{"compound": "Mg5CoO6 (magnesium cobalt oxide)", "space_group": "No. 12", "method": "r2SCAN+U", "AFM ordering temperature (T_N) [K]": 2.3, "magnetic transition temperature (MFA) [K]": 3.7, "asymptotic Curie temperature [K]": -2.0, "total magnon bandwidth W_mag [meV]": 0.78, "maximum spin-wave velocity [km/s]": 0.46, "velocity of the slowest spin waves [km/s]": 0.14}